DFT results

tetragonal ZnAg2Cs3F9 [P4/mmm, No. 123] by r2SCAN => real relative permittivity (n² − k²) at 633 nm 0.07, imaginary dielectric function ε_2(633 nm) 0.37